Compound & Space group & Method & Result \\
\hline
ordered CdS$_{0.75}$Se$_{0.25}$ & Pm & DFT (PBEsol) & cell volume V 205.1 Å³; number of atoms in the cell 8 \\
barium strontium tin oxide BaSrSnO$_4$ & I4mm & DFT (r2SCAN) & cell volume V (14 atoms) 219.2 Å³; volume per atom 15.66 Å³ \\
Mg-Co-Ru compound Mg$_6$CoRu$_3$ & R32 & DFT (r2SCAN) & cell volume V (hexagonal axes) 981.6 Å³; number of formula units Z 6; volume per atom 16.36 Å³ \\
barium cobalt nickel arsenide BaCoNiAs$_2$ & I$\bar{4}$m2 & DFT (PBEsol) & cell volume V 191.7 Å³; number of atoms in the cell 10 \\
barium gadolinium zinc oxide BaGd$_2$ZnO$_5$ & Pnma & r²SCAN+rVV10 & cell volume V (36 atoms) 508.3 Å³; volume per atom 14.12 Å³ \\
uranium vanadium oxide UVO$_5$ & Pbcm & r²SCAN+U & cell volume V 369.3 Å³; number of formula units Z 4 \\
SrNi2Pb2 & I4/mmm & vdW-DF3-opt2 & cell volume V (10 atoms) 229.9 Å³ \\
cobalt antimonide Co$_3$Sb & Pm$\bar{3}$m & hybrid DFT (HSE06) & cell volume V (4 atoms) 47.69 Å³ \\
CsBrF & Pmma & DFT (r2SCAN) & cell volume V 367.4 Å³; number of atoms in the cell 12 \\
NaZnPO4 & I-4 & DFT (r2SCAN) & cell volume V (Z = 2) 192.4 Å³; volume per atom 13.74 Å³ \\
lead mercury tin sulfide Pb$_3$HgSnS$_5$ & R3m & DFT (PBEsol) & cell volume V (hexagonal axes) 724.8 Å³; number of formula units Z 3 \\
titanium sulfide TiS$_3$ & P2$_1$/m & optB88-vdW & cell volume V 150.7 Å³; number of formula units Z 2 \\